## ZrSiO4 (I41/amd), interstitial H, in the growth that favours it most
r²SCAN with HSE06 band edges results
defect formation energy at mid-gap: 1.34 eV

## rutile GeO2 (P42/mnm), interstitial H, in the growth that favours it most
r²SCAN with HSE06 band edges results
defect formation energy at the valence band maximum (q = +1): -1.41 eV
defect formation energy at the valence band maximum (q = 0): 2.31 eV

## MgIn2N2 (R-3m)
r²SCAN results
ρ: 6.43 g/cm³
signed distance to the hull of all other phases (positive above): 12 meV atom⁻¹
E_coh: 3.57 eV atom⁻¹

## La2Zr2O5S2 (I4/mmm)
r²SCAN results
optical dielectric constant: 4.98
ionic part of the relative permittivity: 12.0
refraction index: 2.23
birefringence: 0.057
reflectance R (hν < Eg): 0.145
electronic polarizability: 27.0 Å³ per formula unit